Computed values

Calculations on a vacant oxygen site in M'-type YTaO₄ (site 4g at 0.27 0.44 0.99) with r²SCAN with HSE06 band edges yield a double acceptor level (-/2-) above Ev of 5.29 eV and a double acceptor level (-/2-) below Ec of 0.39 eV.

With DD-RSH-CAM, we obtain for N on O's site in La2AgP2O in C2/m an acceptor ionization energy (0/-) of 0.01 eV and an acceptor level (0/-) below Ec of 0.50 eV.

With r²SCAN with HSE06 band edges, we obtain for a vacant magnesium site in Cs₄Mg₃H₁₀ (cesium magnesium hydride) in Cmce (site 8f at 0 0.12 0.84) a transition level (2+/0) above Ev of 1.94 eV, a transition level (2+/0) below Ec of 2.33 eV, a transition level (0/2-) above Ev of 3.01 eV and a transition level (0/2-) below Ec of 1.26 eV.

With DD-RSH-CAM, we obtain for potassium substituting for barium in CaAl2Si2-type BaCd₂As₂ an acceptor ionization energy (0/-) of 0.01 eV and an acceptor level (0/-) below Ec of 1.02 eV.